GeSiVZr (#25) was studied in PBEsol, where its cell volume (8 atoms) equals 128.0 Å³ and its volume per atom equals 15.99 Å³. Within r²SCAN+rVV10, CsSb2Sc3Te2 (#166) is found to have a cell volume (hexagonal axes) of 719.0 Å³ and a number of formula units Z of 3. Within MACE-MPA-0 (machine-learned potential), AlCSc2Y (#123) is found to have a cell volume of 98.61 Å³ and a number of atoms in the cell of 5. Within r²SCAN+U, Fe7Mg2O12 (#15) is found to have a cell volume (Z = 4) of 888.7 Å³. GaInMg5 (#123) was studied in PBEsol, where its cell volume equals 153.2 Å³, its number of formula units Z equals 1 and its volume per atom equals 21.88 Å³. Within SevenNet-0 (machine-learned potential), CoPt3 (P4/nmm) is found to have a cell volume (8 atoms) of 117.7 Å³. Ni3Pb4Pt2 (#156) was studied in PBEsol, where its cell volume (9 atoms) equals 168.1 Å³. InN6Sc5 (#10) was studied in PBE, where its cell volume equals 140.9 Å³ and its number of formula units Z equals 1. Within r²SCAN, AlLiO8S2 (#5) is found to have a cell volume (Z = 2) of 348.2 Å³. Within r²SCAN+D3(BJ)-ATM, O4ScY (#8) is found to have a cell volume (12 atoms) of 139.8 Å³. Within r²SCAN, Ca8O16OsZr3 (#12) is found to have a cell volume (56 atoms) of 729.1 Å³. Within HSE06, Co3Cu2Fe3 (#65) (remark: doubtful: the cell isn't fully relaxed) is found to have a cell volume (Z = 2) of 193.3 Å³ and a volume per atom of 12.08 Å³. Hf5I36Mg6Pt (#150) was studied in HSEsol, where its cell volume (Z = 1) equals 1843 Å³. Within r²SCAN, Na2O2Sr (#164) is found to have a cell volume (5 atoms) of 75.19 Å³. C4HfTiW2 (#164) was studied in r²SCAN, where its cell volume equals 85.20 Å³ and its number of formula units Z equals 1. Within MS1, CrPt5 (#123) (remark: doubtful) is found to have a cell volume of 85.94 Å³ and a number of formula units Z of 1. Within r²SCAN, PtTa (#51) is found to have a cell volume (Z = 2) of 64.74 Å³. Cu2O3Sr (#10) was studied in MACE-MPA-0 (machine-learned potential), where its cell volume equals 81.92 Å³ and its number of formula units Z equals 1. B33 AlZr was studied in PBEsol, where its cell volume (8 atoms) equals 153.6 Å³. TeTi2 (#194) was studied in r²SCAN+SOC, where its cell volume equals 121.1 Å³ and its number of atoms in the cell equals 6. AlAs6GaIn4 (#8) was studied in PET-MAD-S 1.6 (machine-learned potential), where its cell volume (Z = 2) equals 635.1 Å³. Within r²SCAN, Ca16IrO32Si7 (#8) is found to have a cell volume (Z = 2) of 1553 Å³. Within PET-OMat-S+D3(BJ) (machine-learned potential), AgBaSbSe3 (#11) is found to have a cell volume (Z = 2) of 325.1 Å³. Tl3BiSn2Te6 (C2/m) was studied in r²SCAN+rVV10, where its cell volume (24 atoms) equals 792.2 Å³. Within PET-OMat-S (machine-learned potential), I2InRb (#15) is found to have a cell volume (Z = 4) of 775.4 Å³. BaCu2Si2Sr (#164) was studied in HSE06, where its cell volume equals 145.7 Å³, its number of formula units Z equals 1 and its volume per atom equals 24.28 Å³. Within r²SCAN, B3O8Rb2Sb (#14) is found to have a cell volume of 750.4 Å³ and a number of atoms in the cell of 56. Within r²SCAN+rVV10, Mg2Se5Ti2 (#147) is found to have a cell volume (Z = 3) of 558.4 Å³. Within PBE, CuPt-ordered AsGa2P is found to have a cell volume (hexagonal axes, 12 atoms) of 271.3 Å³. MnNiPd2 (#123) was studied in r²SCAN+rVV10 (remark: not the ground state), where its cell volume equals 55.15 Å³ and its number of formula units Z equals 1. rock-salt InSe (#225) was studied in r²SCAN, where its cell volume equals 201.1 Å³ and its number of atoms in the cell equals 8. AsGa3P2 (#156) was studied in PBEsol, where its cell volume (Z = 1) equals 125.7 Å³ and its volume per atom equals 20.94 Å³.